compound & space group & case & method & result \\
\hline
Hg0.6875Zn0.3125S0.0625Te0.9375/Zn0.125Cd0.875Se0.375Te0.625 on CdTe(001) & - & - & HSE06 + SOC & electron barrier from the first layer into the second 0.495 eV; hole barrier from the first layer into the second 0.423 eV; computed first layer's gap 0.143 eV; computed second layer's gap 1.06 eV \\
Sc$_{4}$GeTe$_{4}$ & C2/m & - & r2SCAN+rVV10 & rms displacement at 298 K (Te, a) 0.089 Å; rms displacement at 298 K (Te, b) 0.089 Å; rms displacement at 298 K (Te, c) 0.089 Å \\
C$_{2}$H$_{2}$ClN$_{3}$ & Pca2$_{1}$ & - & r2SCAN+rVV10 & computed band gap 5.0 eV \\
MnTiIrO6 & Pmn21 & - & r2SCAN+U & density 6.98 g/cm³; energy above competing phases 39 meV/atom \\
ZrTaSi & P4/nmm & (100) facet, 5.7 Å film & LDA & density of states within about 0.2 eV of the Fermi level 1.177 states/eV per atom \\
LiTl$_{3}$Pa$_{2}$Se$_{6}$ & C2/m & - & r2SCAN+rVV10 & net magnetic moment 0.0 μB/atom \\
Nb14RhPt & Cmmm & - & r²SCAN & colour CIELAB (L*) 84; colour CIELAB (a*) -1; colour CIELAB (b*) 7; colour CIELAB (C*) 7 \\
C$_{16}$H$_{17}$NO$_{2}$S & P2$_{1}$ & - & HSE & computed band gap 4.8 eV \\
Ti$_{2}$V$_{2}$Zn & I4/mmm & - & r²SCAN & absorption of a small sphere in water (400 to 700 nm) 12 μm²/μm³; absorption of a small sphere in water (700 to 1350 nm) 4.9 μm²/μm³ \\
Zr$_{2}$O & P$\bar{3}$m1 & - & r²SCAN & density of states within about 0.2 eV of the Fermi level 0.277 states/eV per atom; mean Fermi velocity 5.996 10⁵ m/s \\
Ca$_{2}$Ag$_{4}$Zn$_{5}$ & Fmmm & - & r²SCAN & states at the Fermi level per eV per atom of its element (Ca 3d) 0.63; states at the Fermi level per eV per atom of its element (Ag 4d) 0.034; states at the Fermi level per eV per atom of its element (Zn 3d) 0.006 \\
Zr$_{7}$Pt$_{3}$ & P6$_{3}$mc & (11$\bar{2}$0) facet & r²SCAN & surface energy 1.7 J/m2 \\